Computed values

Formula & Symmetry & Functional & Result \\
\hline
CaMnIn4O8 & R3m & r2SCAN+U & Bader partial charge averaged over Ca sites 1.57 e; Bader partial charge averaged over Mn sites 1.53 e; Bader partial charge averaged over In sites 1.91 e; Bader partial charge averaged over O sites -1.34 e \\
Cs3Bi2F9 & P321 & DFT (r2SCAN) & Bader partial charge averaged over Cs sites 0.93 e; Bader partial charge averaged over Bi sites 2.19 e; Bader partial charge averaged over F sites -0.80 e \\
hexagonal ScNi3Al2 & P6/mmm, #191 & DFT (r2SCAN) & Bader partial charge averaged over Sc sites 1.61 e; Bader partial charge averaged over Ni sites -1.63 e; Bader partial charge averaged over Al sites 1.63 e \\
SrIn3Sn & Cmcm & DFT (r2SCAN) & Bader partial charge averaged over Sr sites 1.44 e; Bader partial charge averaged over In sites -0.27 e; Bader partial charge averaged over Sn sites -0.63 e \\
cubic Hf3Ni20B6 & Fm-3m, #225 & DFT (r2SCAN) & Bader partial charge averaged over Hf sites 1.71 e; Bader partial charge averaged over Ni sites -0.15 e; Bader partial charge averaged over B sites -0.34 e \\
orthorhombic Ca2NiRhGa & Imm2, #44 & DFT (r2SCAN) & Bader partial charge averaged over Ca sites 1.30 e; Bader partial charge averaged over Ni sites -0.89 e; Bader partial charge averaged over Rh sites -1.44 e; Bader partial charge averaged over Ga sites -0.28 e \\
Sc2GeSb & Cmcm & DFT (r2SCAN) & Bader partial charge averaged over Sc sites 1.52 e; Bader partial charge averaged over Ge sites -1.43 e; Bader partial charge averaged over Sb sites -1.61 e \\
tetragonal Rb3InBr4 & I4/mmm, #139 & r2SCAN+rVV10 & Bader partial charge averaged over Rb sites 0.83 e; Bader partial charge averaged over In sites 0.71 e; Bader partial charge averaged over Br sites -0.80 e \\
monoclinic Sn2SiS4 & P2_1/m, #11 & r2SCAN+rVV10 & Bader partial charge averaged over Sn sites 1.12 e; Bader partial charge averaged over Si sites 2.70 e; Bader partial charge averaged over S sites -1.23 e \\
NbO2F & Amm2 & DFT (r2SCAN) & Bader partial charge averaged over Nb sites 2.97 e; Bader partial charge averaged over O sites -1.12 e; Bader partial charge averaged over F sites -0.73 e \\
orthorhombic V12PdGe3 & Pmmm, #47 & DFT (r2SCAN) & Bader partial charge averaged over V sites 0.50 e; Bader partial charge averaged over Pd sites -1.82 e; Bader partial charge averaged over Ge sites -1.40 e \\
monoclinic CoPdSb6 & C2/m, #12 & r2SCAN+rVV10 & Bader partial charge averaged over Co sites -0.22 e; Bader partial charge averaged over Pd sites -0.54 e; Bader partial charge averaged over Sb sites 0.13 e \\